Simulation summary

Calculations on Sr4Bi2O (space group I4/mmm, tetragonal) with r²SCAN+rVV10 yield an energy above hull of 0.0 meV/atom, a cohesive energy of 3.98 eV/atom, a density of 5.97 g/cm³ and a formation energy with spin-orbit coupling of -1.718 eV/atom.

With r2SCAN, we obtain for BaGeN2 (space group Cmce, orthorhombic) an energy above hull of 0.0 meV/atom, a cohesive energy of 4.56 eV/atom and a density of 5.96 g/cm³.

With r²SCAN+U, we obtain for K2Tl3PuO6 (space group C2/m) an energy above hull of 54 meV/atom and a density of 7.52 g/cm³.

With r²SCAN+rVV10, we obtain for (ClF)(Cl2)2 (space group Cm, monoclinic) an energy above hull of 50 meV/atom, a cohesive energy of 1.51 eV/atom and a density of 2.09 g/cm³.

Calculations on Bi2InS4F (space group C2/m, monoclinic) with r2SCAN yield an energy above hull of 65 meV/atom, a cohesive energy of 3.29 eV/atom, a density of 6.03 g/cm³ and a formation energy with spin-orbit coupling of -0.755 eV/atom.

With r2SCAN, we obtain for TlY3O6 (space group R-3, rhombohedral) an energy above hull of 30 meV/atom, a cohesive energy of 6.22 eV/atom, a density of 6.29 g/cm³ and a formation energy with spin-orbit coupling of -3.060 eV/atom.

With r2SCAN, we obtain for Cs2LiBiF6 (space group Fm-3m, cubic) an energy above hull of 32 meV/atom, a cohesive energy of 3.91 eV/atom, a density of 5.61 g/cm³ and a formation energy with spin-orbit coupling of -2.798 eV/atom.

Calculations on Cs2Li4BiAs (space group Pmm2, orthorhombic) with r²SCAN+rVV10 yield an energy above hull of 39 meV/atom, a cohesive energy of 2.36 eV/atom, a density of 4.04 g/cm³ and a formation energy with spin-orbit coupling of -0.650 eV/atom.

Calculations on 2H-PbI2 with r²SCAN+rVV10 yield an energy above hull of 0.0 meV/atom, a cohesive energy of 2.74 eV/atom, a density of 6.03 g/cm³ and a formation energy with spin-orbit coupling of -0.645 eV/atom. When it is measured, the cohesive energy is 2.02 eV per atom (heats of formation), the density is 6.2 g/cm³ (300 K) and the formation enthalpy is -41.9 kcal/mol (298 K).

Calculations on NaLiNbCl6 (space group P-31c, trigonal) with r²SCAN+rVV10 yield an energy above hull of 20 meV/atom, a cohesive energy of 3.76 eV/atom and a density of 2.67 g/cm³.

With r2SCAN, we obtain for Hg2PO3F (space group Ibam) an energy above hull of 0.0 meV/atom, a cohesive energy of 3.63 eV/atom, a density of 6.66 g/cm³ and a formation energy with spin-orbit coupling of -1.668 eV/atom.

With r2SCAN, we obtain for LiBSe2 (space group I-42d, tetragonal) an energy above hull of 9 meV/atom, a cohesive energy of 3.87 eV/atom and a density of 4.10 g/cm³.

With r²SCAN+U, we obtain for TlNiF6 (space group P-1, triclinic) an energy above hull of 22 meV/atom, a density of 6.10 g/cm³ and a formation energy with spin-orbit coupling of -1.897 eV/atom.

With r²SCAN+rVV10, we obtain for CsPbRhCl6 (space group P312, trigonal) an energy above hull of 97 meV/atom, a cohesive energy of 3.32 eV/atom, a density of 3.58 g/cm³ and a formation energy with spin-orbit coupling of -1.336 eV/atom.

With r²SCAN+U, we obtain for Tl2UF6 (space group Immm) an energy above hull of 6 meV/atom and a density of 7.38 g/cm³.

Calculations on Tl3YSb2Te6 (space group C2/m) with r²SCAN+rVV10 yield an energy above hull of 5 meV/atom, a cohesive energy of 3.24 eV/atom, a density of 7.02 g/cm³ and a formation energy with spin-orbit coupling of -0.535 eV/atom.